According to DFT-r2SCAN, In3GaP4 [P-43m] has a 300 K volume of 24.45 Å3/atom, a density at 300 K of 4.57 g/cm^3, a static bulk modulus of 72 GPa, a bulk modulus B at 0 K of 71 GPa, a bulk modulus B at 300 K of 71 GPa and a constant-pressure heat capacity at 300 K of 180.0 J/(mol K).

According to DFT-r2SCAN, Co<sub>21</sub>Ga<sub>2</sub>B<sub>6</sub> [Fm-3m] has a 300 K volume of 9.84 Å3/atom, a density at 300 K of 8.39 g/cm^3, a static bulk modulus of 229 GPa and a C<sub>el</sub> of 20 J/(mol K).